Computed values

Calculations on K₂Mn(SO₄)₂·2H₂O (space group P-1) with r²SCAN+U yield a hull distance of 0.0 meV/atom and a volumetric mass density of 2.66 g/cm^3.
With G0W0@r²SCAN, we obtain for Cd₂SnGeAs₄ (space group I-4) a G0W0/r2SCAN relative band narrowing at E_F of -13 %, a G0W0 occupied bandwidth (r2SCAN starting point) of 5.15 eV and a Z(E_F) from r2SCAN-based G0W0 of 0.75.
With r²SCAN with HSE06 band edges, we obtain for a vacant Mg site in Rb₄Mg₃H₁₀ (space group Cmce) (lattice site 4a (0 0 0), host decomposition products as atomic reservoirs) a formation energy in the +2 charge state with the Fermi level at the valence band maximum of -1.64 eV, a formation energy in the +1 charge state with the Fermi level at the valence band maximum of 1.27 eV, a formation energy in the 0 charge state with the Fermi level at the valence band maximum of 2.26 eV and a formation energy in the -2 charge state with the Fermi level at the valence band maximum of 8.16 eV.
Calculations on YPtIn (space group P-62m) with DFT (r2SCAN) yield a Tc with μ* = 0.10 of 3.8 K and a Tc with μ* = 0.16 of 1.8 K.
With DFT (r2SCAN), we obtain for the (20-1) surface of La₄Ga₂O₉ cuspidine (GaO₂-terminated, with La₄O₅ beneath, from the bulk band edges) a surface electron affinity χ of 1.1 eV.
With r²SCAN+rVV10 with HSE06 band edges, we obtain for a Zr-for-Dy substitution in Cs₃Tb₂DyS₆ (space group C2/m) (growth conditions most conducive to defect formation) (remark: further charges may be stable) a formation energy in the +1 charge state with the Fermi level at the valence band maximum of -2.01 eV, a formation energy in the 0 charge state with the Fermi level at the valence band maximum of 0.49 eV, a formation energy in the -1 charge state with the Fermi level at the valence band maximum of 3.65 eV and a formation energy in the -2 charge state with the Fermi level at the valence band maximum of 7.39 eV.
Calculations on bromine trifluoride (space group Cmc2₁) with HSE06+D3(BJ) yield a frequency of the lowest Γ-point optical mode (negative values denote imaginary frequencies) of 54.93 cm⁻¹.
With DFT (r2SCAN), we obtain for Ca₂BiInO₆ (space group R-3) an isochoric specific heat capacity (298 K) of 0.407 J/(g K).
With r²SCAN + spin-orbit coupling, we obtain for CoNi₄Rh₂Ir (space group P2/m) a spin-only magnetisation of 0.85 T.
With OFR2, we obtain for Li₄ZrS₄ (space group I-42m) an effective mass of electrons of 0.75 m0.
Calculations on Ir9In5B4 (space group P-62m) with DFT (r2SCAN) yield an electronic density of states at the Fermi level N(E_F) of 0.34 per eV per atom.
Calculations on BaAgScTe3 (space group Cmcm) with r²SCAN+rVV10 yield an Ag 4d orbital occupancy per atom of 9.9, an occupied Ag 4d band center relative to the valence band maximum of -4.68 eV, a Ba 5p orbital occupancy per atom of 6.0, an occupied Ba 5p band center relative to the valence band maximum of -13.77 eV, a Sc 3d orbital occupancy per atom of 1.7 and an occupied Sc 3d band center relative to the valence band maximum of -2.47 eV.